DFT results

compound & symmetry & functional & result \\
\hline
K2UI5 & Pnma, No. 62 & r²SCAN+U & cell volume (Z = 4) 1320 Å³; volume per atom 41.26 Å³ \\
Cs2RuF6 & I4/mmm, No. 139 & r2SCAN & volume of the unit cell (Z = 2) 368.8 Å³ \\
TaNb2P3 & Immm & PBE & unit-cell volume (12 atoms) 196.0 Å³; volume per atom 16.33 Å³ \\
Ag8Hg3FeGe4O16 & Imm2, No. 44 & r2SCAN & unit cell volume 949.1 Å³; number of atoms in the cell 64 \\